r²SCAN gives HfZrC [R-3m] a root-mean-square band velocity at EF of 3.22 10⁵ m/s, a ħω_p,a of 3.15 eV, a plasma frequency ωp along b of 3.15 eV, an ωp,c of 1.30 eV and an intermediate plasma frequency ωp normalized to the smallest ωp of 2.4.